- VWN2 in Imm2: PET-OMat-S (machine-learned potential) unit cell volume 76.05 Å³, number of atoms in the cell 8, volume per atom 9.506 Å³
- Pa2O5 in C2/c: DFT-PBE unit cell volume (Z = 4) 450.2 Å³
- HfNb3C4 in Pm-3m: DFT-PBE unit cell volume (8 atoms) 92.36 Å³
- tetragonal Os₂RuB₂ in I4/mmm: DFT (r2SCAN) unit cell volume 116.1 Å³, number of atoms in the cell 10, volume per atom 11.61 Å³